Simulation summary

Sr2YAg5S6 (C2/m), Cd on Ag's site, site 4i at 0.35 0 0.04, in the growth that favours it most by r2SCAN with HSE06 band edges → E_f(q = +1, EF = E_VBM) -0.38 eV, E_f(q = -1, EF = E_VBM) 3.70 eV
GaAl3N4 (Cm), N on Ga's site, in the growth that favours it most by r2SCAN with HSE06 band edges → E_f(q = -4, EF = E_VBM) 24.26 eV
orthorhombic Au2O3 (No. 43), substitutional Nd on the Au site, atomic chemical potentials pinned by the products of host decomposition by r2SCAN with HSE06 band edges → E_f(q = +2, EF = E_VBM) 1.29 eV, E_f(q = +1, EF = E_VBM) 1.17 eV, E_f(q = 0, EF = E_VBM) 1.44 eV
rhombohedral ZnAlPSe (No. 160), substitutional Li on the Zn site, defect formation energy minimized over growth conditions by r2SCAN with HSE06 band edges (remark: further charges may be stable) → E_f(q = 0, EF = E_VBM) 1.33 eV, E_f(q = -1, EF = E_VBM) 1.95 eV
orthorhombic CsTbZnSe3 (No. 63), Zn on the Tb site, defect formation energy minimized over growth conditions by r2SCAN+rVV10 with HSE06 band edges → E_f(q = +1, EF = E_VBM) 0.92 eV, E_f(q = 0, EF = E_VBM) 1.17 eV, E_f(q = -1, EF = E_VBM) 2.06 eV
Ga3AlP4 (I-42m), Ga on Al's site, in the growth that favours it most by r2SCAN with HSE06 band edges → E_f(q = 0, EF = E_VBM) -0.01 eV
kyanite (Al2SiO5) (No. 2), substitutional Cl on the O site, 2i site, fractional coordinates 0.32, 0.12, 0.32, growth regime where this defect forms most readily by r2SCAN with HSE06 band edges (remark: further charges may be stable) → E_f(q = +1, EF = E_VBM) -1.05 eV, E_f(q = -1, EF = E_VBM) 12.89 eV
tetragonal AgCu2PS4 (No. 121), H interstitial defect, defect formation energy minimized over growth conditions by r2SCAN with HSE06 band edges → E_f(q = +1, EF = E_VBM) 0.70 eV, E_f(q = 0, EF = E_VBM) 2.39 eV, E_f(q = -1, EF = E_VBM) 3.23 eV, E_f(q = -2, EF = E_VBM) 5.94 eV, E_f(q = -3, EF = E_VBM) 8.68 eV
PtSiSb (Pbca), Si vacancy, in the growth that favours it most by r2SCAN with HSE06 band edges → E_f(q = 0, EF = E_VBM) 2.42 eV, E_f(q = -1, EF = E_VBM) 2.75 eV, E_f(q = -2, EF = E_VBM) 3.23 eV
triclinic MgMo3S4 (No. 2), substitutional Cl on the S site, 2i site, fractional coordinates 0.21, 0.67, 0.2, growth regime where this defect forms most readily by r2SCAN with HSE06 band edges → E_f(q = +1, EF = E_VBM) 0.57 eV
wurtzite ZnO (No. 186), substitutional Sn on the Zn site, defect formation energy minimized over growth conditions by r2SCAN with HSE06 band edges (remark: further charges may be stable) → E_f(q = +2, EF = E_VBM) -3.12 eV, E_f(q = 0, EF = E_VBM) 1.77 eV
monoclinic SrCuInS3 (No. 11), substitutional Sn on the In site, defect formation energy minimized over growth conditions by r2SCAN with HSE06 band edges → E_f(q = +1, EF = E_VBM) -0.34 eV, E_f(q = 0, EF = E_VBM) 0.52 eV, E_f(q = -1, EF = E_VBM) 1.40 eV
RuPS (P21/c), Ru vacancy, in the growth that favours it most by r2SCAN with HSE06 band edges (remark: further charges may be stable) → E_f(q = -3, EF = E_VBM) 6.84 eV
HfZrO4 (P-1), interstitial Zr, in the growth that favours it most by r2SCAN with HSE06 band edges (remark: further charges may be stable) → E_f(q = +4, EF = E_VBM) -9.93 eV, E_f(q = +3, EF = E_VBM) -7.14 eV, E_f(q = +2, EF = E_VBM) -3.63 eV, E_f(q = 0, EF = E_VBM) 4.83 eV
monoclinic LaBi3Te6 (No. 11), substitutional Mg on the La site, defect formation energy minimized over growth conditions by r2SCAN+rVV10 with HSE06 band edges → E_f(q = +1, EF = E_VBM) 0.95 eV, E_f(q = -1, EF = E_VBM) 1.31 eV
orthorhombic K2AuP (No. 63), substitutional Sr on the K site, defect formation energy minimized over growth conditions by r2SCAN+rVV10 with HSE06 band edges → E_f(q = +1, EF = E_VBM) -0.52 eV, E_f(q = 0, EF = E_VBM) 0.94 eV
ScSbSe3 (R3m), interstitial Se, in the growth that favours it most by r2SCAN+rVV10 with HSE06 band edges (remark: further charges may be stable) → E_f(q = 0, EF = E_VBM) 1.69 eV, E_f(q = -2, EF = E_VBM) 2.42 eV
monoclinic V2O3(SeO4)2 (No. 15), H interstitial defect, atomic chemical potentials pinned by the products of host decomposition by r2SCAN with HSE06 band edges → E_f(q = +1, EF = E_VBM) -1.68 eV, E_f(q = 0, EF = E_VBM) 0.76 eV, E_f(q = -1, EF = E_VBM) 5.44 eV
NiAs-type MgTe (No. 194), substitutional Co on the Mg site, defect formation energy minimized over growth conditions by r2SCAN+rVV10 with HSE06 band edges → E_f(q = +1, EF = E_VBM) 0.91 eV, E_f(q = 0, EF = E_VBM) 0.92 eV, E_f(q = -1, EF = E_VBM) 2.01 eV
tetragonal ZnAs2 (No. 96), substitutional P on the As site, 8b position, fractional coordinates 0.0, 0.98, 0.87, optimal growth conditions for forming the defect by r2SCAN with HSE06 band edges → E_f(q = 0, EF = E_VBM) 0.10 eV
orthorhombic Ca2TiO4 (No. 62), native Ti interstitial, defect formation energy minimized over growth conditions by r2SCAN with HSE06 band edges (remark: further charges may be stable) → E_f(q = +4, EF = E_VBM) -10.69 eV, E_f(q = +3, EF = E_VBM) -8.34 eV, E_f(q = +2, EF = E_VBM) -5.04 eV, E_f(q = +1, EF = E_VBM) -1.08 eV, E_f(q = 0, EF = E_VBM) 3.97 eV
hawleyite (CdS), substitutional Cl on the S site, defect formation energy minimized over growth conditions by r2SCAN with HSE06 band edges (remark: further charges may be stable) → E_f(q = +1, EF = E_VBM) -1.37 eV, E_f(q = 0, EF = E_VBM) 0.71 eV
monoclinic LaBi3Se6 (No. 11), substitutional Mg on the La site, defect formation energy minimized over growth conditions by r2SCAN+rVV10 with HSE06 band edges → E_f(q = +1, EF = E_VBM) 1.17 eV, E_f(q = -1, EF = E_VBM) 1.81 eV
monoclinic Cu2HgSnSe3S (No. 8), substitutional Mg on the Cu site, defect formation energy minimized over growth conditions by r2SCAN with HSE06 band edges → E_f(q = +1, EF = E_VBM) 0.05 eV, E_f(q = 0, EF = E_VBM) 0.45 eV